Computed values

Y6RuZn5 in Cmmm; DFT (r2SCAN); ρλ figure of merit along the worst transport axis 25.8 ×10⁻¹⁶ Ω m²
Sc6NiTe2 in P-62m; DFT (r2SCAN); ρλ figure of merit along the worst transport axis 43.6 ×10⁻¹⁶ Ω m²; spin polarisation of the current 20 %
Pd8PtAl2 in C2/m; DFT (r2SCAN); ρλ figure of merit along the worst transport axis 19.9 ×10⁻¹⁶ Ω m²
Sc3Co2Al in P4/mmm; DFT (r2SCAN); ρλ figure of merit along the worst transport axis 297 ×10⁻¹⁶ Ω m²